DFT results

monoclinic PdNb2O6 (C2/c, No. 15) by r2SCAN meta-GGA -> average on-site IFC (Pd) 324 N/m, average on-site IFC (Nb) 461 N/m, average on-site IFC (O) 219 N/m
La4Si2O7Se3 (I41/amd), neutral O vacancy, site 32i at 0.12 0.11 0.04, O-rich by r2SCAN meta-GGA -> defect formation energy without geometry optimisation 6.24 eV, ΔM_net 0.0 Bohr magnetons
MgYZn2 (Fm-3m) by DFT (PBEsol) -> cell volume per atom 19 Å3/atom
IrSbTe (P213), Te vacancy, in the growth that favours it most by r2SCAN with HSE06 band edges (remark: further charges may be stable) -> defect formation energy E^f for a mid-gap Fermi level 3.20 eV